First-principles data

1. Ca2Cu7Al3 [P2/m]: r2SCAN mean atomic volume 16 Å^3/atom
2. HfO2, Li migration by the interstitial mechanism, polar orthorhombic, charge +1: r2SCAN (remark: this method missed its lab check) barrier height for migration in the [0 0 1] direction 1.15 eV
3. BaSr3Bi4O12 [P1], holes: r2SCAN with spin–orbit coupling (remark: The undoped crystal's own electrons and holes change the coefficient by 10 μV/K or more up to 10¹⁸ per cm³ at 600 K and up to 10¹⁹ at 900 K, and the second set's often at heavier doping and lower temperature too. Those values, of which some even have their sign reversed, hang on the gap, and on giving electrons and holes the same relaxation time. r2SCAN usually makes a gap too narrow. HSE06 gives these bands a gap of 0.96 eV) thermopower at 300 K for a doping level of 1e+18 cm⁻³ 616 uV/K, thermopower at 300 K for a doping level of 1e+19 cm⁻³ 418 uV/K, thermopower at 300 K for a doping level of 1e+20 cm⁻³ 228 uV/K, thermopower at 300 K for a doping level of 1e+21 cm⁻³ 82 uV/K
4. Rb6PaO6 [R-3]: r2SCAN calculated E_g 0.0 eV
5. Yb2BiO2(AsO4) [Cmc2_1]: r2SCAN total spin mag. moment incl. SO coupling 0.25 μB per formula unit
6. C6H14F2MoN2O4 [C2/c]: r2SCAN+rVV10 Mo quadrupolar coupling constant C_Q (absolute value) 4.39 MHz, highest NQR transition frequency for Mo 1.31 MHz, electric field gradient V_zz at F 8.66 ×10²¹ V/m², (V_xx − V_yy)/V_zz at the F site 0.15
7. Ca3Zn4P2 [P-62m]: r2SCAN single-crystal elastic constant C11 76.0 GPa, single-crystal elastic constant C12 39.0 GPa, single-crystal elastic constant C13 49.3 GPa, single-crystal elastic constant C33 138 GPa, single-crystal elastic constant C44 61.8 GPa
8. CrTiWO6 [P4_2nm]: r2SCAN+U and HSE06 ε_inf 6.43, ionic dielectric constant ε_ion 28.3, index of refraction 2.54, birefringence magnitude 0.226, normal-incidence reflectivity from ε_∞ 0.189, optical polarizability 14.7 Å³ per formula unit
9. In2AlAsSe3 [Cm]: r2SCAN and r2SCAN+rVV10 (remark: signs depend on the cell's orientation) ionic contribution to the Pockels coefficient r42 -1.51 pm/V, ionic contribution to the Pockels coefficient r23 -0.14 pm/V, ionic contribution to the Pockels coefficient r11 0.23 pm/V, ionic contribution to the Pockels coefficient r31 -0.38 pm/V, ionic contribution to the Pockels coefficient r51 0.02 pm/V, ionic contribution to the Pockels coefficient r53 0.03 pm/V
10. Si0.3Hf0.7O2/4H-SiC stack: r2SCAN with hybrid band edges (remark: a learned potential made the glass) hole injection barrier 2.458 eV
11. Ag8GaAl4 [Amm2]: r2SCAN formation energy 0.0 eV per atom
12. Ti5O8 [P1]: r2SCAN+U single-crystal elastic constant C45 1.2 GPa, single-crystal elastic constant C46 2.2 GPa, single-crystal elastic constant C56 -3.5 GPa
13. BaAgSb [P6_3/mmc], temperature: 900, bands: hse06, carriers: holes, doping: 19: strained cells' levels (r2SCAN, without spin-orbit coupling) deformation potential E_def of the valence band 2.8 eV
14. Pd4Sn [R-3m], (0001) surface: r2SCAN work function 4.8 eV
15. Sc4S5Se [C2/m], (010) surface, 7.4 Å film: N12-SX (remark: doubtful: it includes the strain energy of another functional's geometry) surface formation energy 0.7 J/m^2
16. Cu2ZnGeTe3S [Cm]: PBEsol max. Γ phonon freq. (computed cell) 304.1 cm-1, ΔH_mix relative to Cu2ZnGeTe4 (I-42m) and Cu2ZnGeS4 (I-42m) 23.26 meV/atom
17. YHfCu10 [Pmmm]: r2SCAN hyperbolic bandwidth 0.00 eV, average interband dielectric loss factor ε″ over the 800–2500 nm band 45
18. NiCo2AsO6 [R3]: HSE06 max. abs. magnetic moment per Co atom (within atomic spheres) 2.58 μ_B, max. abs. magnetic moment per Ni atom (within atomic spheres) 1.70 μ_B
19. LiNi2AtO6 [R3]: r2SCAN+U calculated E_g 0.8 eV
20. FeGa3 [P42/mnm]: r2SCAN specific heat (300 K) 0.352 J/g·K
21. MgBr2(0001) [P-3m1]/SiS2(110) [Ibam]: r2SCAN+rVV10 with HSE06 band edges barrier height for holes going from the film to the substrate -1.03 eV, barrier height for electrons going from the substrate to the film 0.552 eV
22. AuTeH [P-1], Bi-on-Te substitution (Bi_Te), 1 in 12: optB88-vdW D(E) averaged from about 0.4 eV below to about 0.4 eV above E_F 0.122 states/eV per atom
23. SrCaFe2As3P [Pm]: r2SCAN total magnetic moment per atom 0.0 Bohr magnetons per atom
24. Bi2SiO5 [Cmc21]: Meep, on r2SCAN with the gap of HSE06 WGP extinction ratio at 193 nm 37.4 dB, 193 nm transmittance as a wire-grid polarizer 22 %